Computed values

We ran DFT-r2SCAN on Cd$_{6}$ZnTe$_{7}$ (R3m) (remark: without LO-TO splitting) and found that its highest optical phonon frequency at Γ is 182 cm-1.
When cubic Laves phase PuPt$_{2}$ is calculated with DFT-r2SCAN, the μ_0M_s is 1.06 T and the spin polarization at the Fermi level is 52 %.
We ran DFT-HSE06 on a hydrogen interstitial (H$_{\mathrm{i}}$) in Mg$_{2}$CdZnO$_{4}$ (I$\bar{4}$2m) and found that its (1+/0) charge transition level above the VBM is 2.92 eV and its (1+/0) charge transition level below the CBM is 0.07 eV.
When Sr$_{5}$CaS$_{6}$ (C2/m) is calculated with r2SCAN+rVV10, the C46 is 12.2 GPa.
When the PdCu/diamond(100) contact is calculated with r2SCAN with HSE06 band edges (remark: this method failed its lab check), the n-SBH is 4.30 eV and the p-SBH is 0.99 eV.
When BaVN2 (Cmce) is calculated with DFT-HSE06, the computed minimum direct energy gap is 1.33 eV.
When Bi$_{2}$AlS$_{4}$Br (C2/m) is calculated with r2SCAN+rVV10, the E$_{hull}$ is 17 meV per atom, the energy of cohesion is 3.59 eV/atom, the crystallographic density D$_{x}$ is 5.71 g/cm3 and the ΔE$_{f}$ with SOC is -0.687 eV/atom.
When electrons in antifluorite Li2Te (Fm-3m) is calculated with r2SCAN + spin-orbit coupling, the Seebeck coefficient S at T = 300 K and doping concentration 1e+18 cm⁻³ is -460 μV K⁻¹, the Seebeck coefficient S at T = 300 K and doping concentration 1e+19 cm⁻³ is -266 μV K⁻¹, the Seebeck coefficient S at T = 300 K and doping concentration 1e+20 cm⁻³ is -100 μV K⁻¹ and the Seebeck coefficient S at T = 300 K and doping concentration 1e+21 cm⁻³ is -24 μV K⁻¹.
We ran r2SCAN+rVV10 on Cd$_{2}$TeS (P$\bar{4}$m2) (300 K) and found that its median mean free path of heat-carrying phonons is 76 nm, its median heat-carrier speed is 1.6 km s⁻¹ and its median relaxation time τ of the heat carriers is 47 ps.
We ran DFT-HSE06 on Rb$_{2}$VS$_{3}$ (C2/m) and found that its computed minimum direct energy gap is 2.17 eV and its computed band gap including spin-orbit coupling is 2.02 eV.
When Ge on Cu's site in BaCu2GeS4 (P3121) is calculated with r2SCAN with HSE06 band edges, the emission bandwidth at 300 K for hole capture by a center of charge 0 is 0.37 eV.
When Al6NP4As (P3m1) is calculated with MACE-MPA-0 (machine-learned potential) (remark: without LO-TO splitting), the highest optical phonon frequency at Γ is 680 cm-1.
When BaCa$_{2}$Pt$_{2}$ (I4/mmm) is calculated with DFT-r2SCAN, the σ$_{abs}$/V for a small spherical nanoparticle in water at λ = 400–700 nm is 21 μm²/μm³ and the σ$_{abs}$/V for a small spherical nanoparticle in water at λ = 700–1350 nm is 8.8 μm²/μm³.
When TlYSe$_{2}$ (P6$_{3}$/mmc) is calculated with r2SCAN+rVV10, the mean net atomic charge of Tl from Bader analysis is 0.58 e, the mean net atomic charge of Y from Bader analysis is 1.95 e and the mean net atomic charge of Se from Bader analysis is -1.27 e.
We ran DFT-HSE06 on Cu2RuO5 (P4mm) and found that its computed minimum direct energy gap is 3.17 eV.
When K$_{2}$LiNpSe$_{4}$ (P2/m) is calculated with DFT-HSE06, the computed VBM–CBM gap is 0.98 eV.
When C10H14O4Pt (P-1) (+0.5% biaxial strain in the (001) plane) is calculated with DFT-HSE06, the computed E$_{g}$ (direct) is 3.655 eV.
We ran DFT-r2SCAN on Ag$_{5}$Au$_{2}$Bi (Immm) and found that its DOS at the Fermi level (SOC included) is 0.26 per eV per atom.
We ran DFT-r2SCAN on ZnGa$_{2}$GeN$_{4}$ (P$\bar{4}$2m) and found that its bulk modulus B$_{0}$ is 194 GPa.
We ran DFT-r2SCAN on Mg2Sn2SiO8 (C2/m) and found that its directionally averaged hole effective mass (harmonic mean) is 2.224 m_0.
We ran DFT-r2SCAN on CaAu$_{3}$AlSn (C2/c) and found that its E$_{f}$ is -0.47 eV/atom.
When substitutional copper on the tin site (CuSn) (site 2 of 5) in Sn$_{7}$ZnO$_{8}$ (Amm2) (1/14 substitution) is calculated with rVV10, the substitution energy E$_{sub}$ is 2.04 eV.
We ran PET-MAD-S 1.6 (machine-learned potential) on La$_{4}$SiP$_{2}$Se (P$\bar{1}$) and found that its θ$_{D}$ from the mean sound velocity is 286.7 K.
We ran DFT-HSE06 on a vacancy–lanthanum defect pair (VO–LaZr) in monoclinic zirconia (P2$_{1}$/c) and found that its (1-/2-) charge transition level above the VBM is 5.12 eV and its (1-/2-) charge transition level below the CBM is 0.08 eV.